Simulation summary

Q: What does DFT-r2SCAN give for Na2HoWO4(PO4) [Ibca]?
A: The electron band mass is 3.80 m_e.

Q: What does DFT-r2SCAN give for AgZrF$_5$ [#71]?
A: The electron band mass is 0.70 m_e.